Calculated properties

compound & symmetry & functional & result \\
\hline
tantalum nickel selenide (TaNi$_{2}$Se$_{6}$) & C2/m & r2SCAN+rVV10 & d$_{NN}$(Ni–Se) 2.35 Å; d$_{NN}$(Ta–Se) 2.56 Å \\
PdCu2Zn5 & I4/mmm & r²SCAN & d$_{NN}$(Cu–Zn) 2.53 Å; d$_{NN}$(Pd–Zn) 2.68 Å; closest Zn–Zn contact distance 2.68 Å \\
Ba3GeO5 & R3m & r²SCAN & d$_{NN}$(Ge–O) 1.76 Å; d$_{NN}$(Ba–O) 2.67 Å \\
nickel niobium oxide (NiNb$_{2}$O$_{6}$) & P4$_{2}$/mnm & r2SCAN+U & d$_{NN}$(Nb–O) 1.97 Å; d$_{NN}$(Ni–O) 2.07 Å \\
FeNi4Ru & P-1 & r²SCAN & d$_{NN}$(Fe–Ni) 2.45 Å; closest Ni–Ni contact distance 2.45 Å; closest Ru–Ru contact distance 2.46 Å \\
intermetallic BaIn$_{2}$Sn$_{9}$ & R$\bar{3}$m & r²SCAN & closest Sn–Sn contact distance 3.04 Å; d$_{NN}$(In–Sn) 3.49 Å; d$_{NN}$(Ba–Sn) 3.85 Å \\
Pr$_{3}$Cu$_{2}$CmO$_{8}$ & P4mm & r²SCAN & d$_{NN}$(Cu–O) 1.98 Å; Cm–O nearest-neighbor distance 2.32 Å; d$_{NN}$(Pr–O) 2.35 Å \\
lanthanum palladium tin phosphide (LaPd$_{2}$SnP) & P4/nmm & r²SCAN & d$_{NN}$(Pd–P) 2.37 Å; d$_{NN}$(Pd–Sn) 2.75 Å; d$_{NN}$(La–P) 3.20 Å \\
strontium palladium gold antimonide (Sr$_{2}$Pd$_{6}$AuSb) & C2/m & r²SCAN & d$_{NN}$(Pd–Sb) 2.58 Å; d$_{NN}$(Pd–Au) 2.71 Å; d$_{NN}$(Sr–Pd) 3.24 Å \\
Ca2Pt4GaSn3 & P-4m2 & r²SCAN & d$_{NN}$(Pt–Sn) 2.60 Å; d$_{NN}$(Pt–Ga) 2.62 Å; d$_{NN}$(Ca–Pt) 3.38 Å \\
intermetallic Ba$_{2}$AuBi & Fm$\bar{3}$m & r2SCAN+rVV10 & d$_{NN}$(Ba–Au) 3.58 Å; d$_{NN}$(Ba–Bi) 3.58 Å \\
LiGaI3 & P21/m & r2SCAN+rVV10 & closest Ga–Ga contact distance 2.43 Å; d$_{NN}$(Ga–I) 2.61 Å; d$_{NN}$(Li–I) 2.92 Å \\